crystal & symmetry & case & functional & remark & result \\
\hline
Ba3HfF10 & Cmcm & K on Ba's site, site 4c at 0 0.11 0.25 & r²SCAN with HSE06 band edges & further charges may be stable & photoluminescence linewidth at 300 K for recombination of a conduction-band electron with the defect in charge state 0 1.04 eV \\
thortveitite (Sc₂Si₂O₇) & - & magnesium-on-scandium substitution & r²SCAN with HSE06 band edges & further charges may be stable & photoluminescence linewidth at 300 K for recombination of a conduction-band electron with the defect in charge state 0 0.80 eV \\
PdSeO₃ & P2₁/m, #11 & oxygen vacancy, Wyckoff position 4f (0.3, 0.54, 0.29) & r²SCAN+rVV10 with HSE06 band edges & - & emission FWHM at 300 K for hole capture in charge state -1 0.29 eV \\
SrZnF4 & I41/a & S on F's site & r²SCAN with HSE06 band edges & further charges may be stable & photoluminescence linewidth at 300 K for recombination of a conduction-band electron with the defect in charge state 0 0.74 eV \\
orthorhombic perovskite LaTmO₃ & - & lanthanum vacancy & r²SCAN with HSE06 band edges & - & photoluminescence linewidth at 300 K for recombination of a conduction-band electron with the defect in charge state -2 0.65 eV \\
Ag2Ta4O11 & R-3c & Ta on Ag's site & r²SCAN with HSE06 band edges & further charges may be stable & emission FWHM at 300 K for hole capture in charge state +3 0.64 eV \\
baddeleyite-type HfO₂ & - & yttrium-on-hafnium substitution & r²SCAN with HSE06 band edges & - & photoluminescence linewidth at 300 K for recombination of a conduction-band electron with the defect in charge state 0 0.63 eV \\
MgZnSe₂ & I4̄2d, #122 & magnesium vacancy & r²SCAN+rVV10 with HSE06 band edges & further charges may be stable & photoluminescence linewidth at 300 K for recombination of a conduction-band electron with the defect in charge state -1 0.38 eV \\